DFT results

compound & symmetry & system & theory & theoretical band gap [eV] \\
\hline
PdCuSbO & P4/nmm & on the lattice of PdCuAsO & r2SCAN+SOC & 0.0 \\